## Cs1 Ge1 S3 Sc1 (P2_1/m)
r2SCAN+rVV10 results
n(Cs 5p) per atom summed over filled states: 6.0
band center ε_5p − E_VBM of occupied Cs states: -8.89 eV
n(Sc 3d) per atom summed over filled states: 1.6
n(Ge 4s) per atom summed over filled states: 1.6
band center ε_4s − E_VBM of occupied Ge states: -7.51 eV
n(Ge 4p) per atom summed over filled states: 2.2

## Pb1 Se2 (Pa-3), +2.4% biaxial strain in the (111) plane
DFT (LDA) results
lowest zone-center optical phonon frequency (negative if imaginary): 15.32 cm⁻¹

## In1 Ru2 Ta1 (P4/mmm)
DFT (r2SCAN) results
avg. Im ε_inter for λ from 800 to 2500 nm: 16

## Ag1 Bi2 Zr6 (P-62m)
DFT (r2SCAN) results
g(EF): 0.76 per eV per atom